Calculations on monoclinic FeO (C2/c) (start: HSE06) with spin-polarised G0W0@HSE06 yield a margin from the conduction edge up to the lowest empty d level by G0W0 from HSE06 of 1.20 eV.

With spin-polarised G0W0@HSE06, we obtain for cubic CoCl (Fm-3m) (start: HSE06) a margin from the conduction edge up to the lowest empty d level by G0W0 from HSE06 of 1.56 eV.